Simulation summary

With r²SCAN+D4, we obtain for tetragonal Bi2NbHf (P4mm, #99) a unit-cell volume (Z = 1) of 104.7 Å³.
Calculations on cubic SnTiSr2O6 (Fm-3m, #225) with rigid-ion Morse (force field) yield a unit-cell volume of 509.4 Å³ and a number of formula units Z of 4.
Calculations on wurtzite AlSb (P63mc) with AM05 yield a unit cell volume of 117.9 Å³ and a number of formula units Z of 2.
Calculations on hexagonal delafossite CuScO2 with r²SCAN yield a unit cell volume (Z = 2) of 102.6 Å³.
With CHGNet 0.3.0 (machine-learned potential), we obtain for monoclinic B2SbAs (Pm, #6) a cell volume V of 194.5 Å³ and a number of formula units Z of 3.
Calculations on cubic Ru6Pa2P (Fm-3m, #225) with r²SCAN yield a volume of the conventional unit cell (36 atoms) of 582.1 Å³ and a volume per atom of 16.17 Å³.
With PET-OMat-S (machine-learned potential), we obtain for rhombohedral Cd5S2Te3 (R3m, #160) a conventional cell volume (hexagonal axes) of 962.3 Å³, a number of formula units Z of 3 and a volume per atom of 32.08 Å³.
Calculations on tetragonal V2BiGdO8 (I-4m2, #119) with r²SCAN yield a unit-cell volume of 337.0 Å³, a number of formula units Z of 2 and a volume per atom of 14.04 Å³.
With PET-OMat-S (machine-learned potential), we obtain for monoclinic Zn2Cd3STe4 (Cm, #8) a volume of the unit cell of 625.6 Å³, a number of formula units Z of 2 and a volume per atom of 31.28 Å³.
Calculations on trigonal Mo5WN6 (P-3m1, #164) with PET-OMAD-S (machine-learned potential) yield a unit cell volume (12 atoms) of 117.8 Å³.
Calculations on monoclinic Sn4Cu3Pt (P2/m, #10) with PET-OMAD-S (machine-learned potential) yield a volume of the unit cell of 150.2 Å³ and a number of formula units Z of 1.
Calculations on tetragonal Pd6MgY (P4/mmm, #123) with r²SCAN yield a conventional cell volume (Z = 1) of 129.8 Å³.